Computed values

PtCo4Ni3 in Pmm2, no. 25 | GGA-PBEsol | conventional cell volume: 88.79 Å³ | number of formula units Z: 1 | volume per atom: 11.10 Å³
Mn2SeTe in P-6m2, no. 187 | GGA-PBE | cell volume V (4 atoms): 84.43 Å³
SrEu2(PO4)2 in R-3m | r²SCAN | unit cell volume (hexagonal axes, Z = 3): 496.9 Å³
Sr(OH)2 in Pnma, no. 62 | r²SCAN | volume of the unit cell: 232.2 Å³ | number of atoms in the cell: 20
Ge3SiO8 in P2/m, no. 10 | PET-OMat-S (machine-learned potential) | unit cell volume (12 atoms): 111.8 Å³
Mo3O8 in C2/m, no. 12 | r2SCAN+U | conventional cell volume: 345.6 Å³ | number of formula units Z: 2
Ta3As2 in P4/m | r²SCAN | unit cell volume (Z = 4): 340.4 Å³
MgCd2ZnSe4 in Cm | r²SCAN | unit cell volume: 426.2 Å³ | number of atoms in the cell: 16
TiCuAu in P6/mmm, no. 191 | r²SCAN | conventional cell volume (12 atoms): 183.2 Å³
SnCdSeTe in Pm, no. 6 | rev-vdW-DF2 | cell volume: 223.6 Å³ | number of formula units Z: 2
MoFe2Al in I4/mmm, no. 139 | optB86b-vdW | unit cell volume: 99.00 Å³ | number of formula units Z: 2 | volume per atom: 12.38 Å³
NaBa4Sb3O12 in Im-3m | HSE | volume of the conventional unit cell: 569.2 Å³ | number of atoms in the cell: 40 | volume per atom: 14.23 Å³
WMo3SSe7 in Cm, no. 8 | PET-MAD-S 1.6+D3(BJ) (machine-learned potential) | volume of the unit cell: 488.4 Å³ | number of formula units Z: 2
SrSnSe2 in R-3m, no. 166 | r²SCAN | unit-cell volume (hexagonal axes, 12 atoms): 354.4 Å³ | volume per atom: 29.53 Å³
NaYTl2 in P4/mmm, no. 123 | r²SCAN | conventional cell volume (4 atoms): 105.6 Å³
fluorite CdF2 | MACE-MPA-0 (machine-learned potential) | unit cell volume (Z = 4): 165.7 Å³ | volume per atom: 13.81 Å³